First-principles data

4H-InN (P63mc) was studied in r²SCAN, where its cell volume V (Z = 4) equals 124.8 Å³.

C6H6S6 (P2_1/c, no. 14) was studied in r2SCAN+D3(BJ), where its cell volume V (Z = 2) equals 477.3 Å³.

Within PBEsol, KS3Br (R3m, no. 160) is found to have a cell volume V (hexagonal axes, Z = 3) of 452.0 Å³.

Within PET-OMat-S (machine-learned potential), Li2TlPb (Fm-3m, no. 225) is found to have a cell volume V (16 atoms) of 350.6 Å³ and a volume per atom of 21.91 Å³.